Co3Ru2Br12 [P31m, No. 157] was studied in r2SCAN+U, where its conventional cell volume equals 469.2 Å³ and its number of atoms in the cell equals 17.